Computed values

Crystal, Symmetry, Case, Method, Remark, Result, experiment
Ni2TaAl, Fm-3m, (110) surface, RPBE, -, E_ads(Cl) from RPBE -1.97 eV; adsorption energy of OH calculated with the RPBE functional -1.58 eV; RPBE adsorption energy of Cl relative to that of OH -0.40 eV, -
Pb2CoTeO6, P21/c, -, r2SCAN+U, -, D_calc 8.95 g/cc; decomposition energy ΔEd (compound minus competing phases) 27 meV per atom, "Pb2CoTeO6 (cubic, Fm-3m): density 8.994 g/cm³ (single crystal, X-ray density from cell)"
sodium orthophosphate, Pnma, -, r2SCAN, -, D_calc 2.69 g/cc; decomposition energy ΔEd (compound minus competing phases) 20 meV per atom; cohesion energy 4.60 eV per atom, Na3PO4 (P-421c): cohesive energy 3550.7 kJ/mol (enthalpy of atomisation at 298.15 K)
Al5ZrTaTi, P4/mmm, -, PET-OMAD-S (machine-learned potential), -, average volume per atom 16.6 Å^3/atom, -
LaSr2N2, P-3m1, -, r2SCAN, -, calculated band-gap energy 0.00 eV, -
HfSiO4, I41/amd, -, PBE, -, calculated band-gap energy 5.49 eV, HfSiO4 (amorphous): band gap 6.0 eV
AlInN2 (110), I-42d, 5.0 Å film, PBE0@PBE, -, calculated band-gap energy 2.51 eV, "Al0.5In0.5N (alloy, wurtzite, P63mc): optical gap 2.56 eV (film, sputtered on sapphire, degenerate n-type 10^20-10^21 cm-3, Burstein-Moss shifted)"
MoWN, R3m, on the lattice of TaMoN, PET-OMat-S (machine-learned potential), without LO-TO splitting, highest phonon wavenumber at q = 0 (without LO–TO splitting) 526 cm-1, -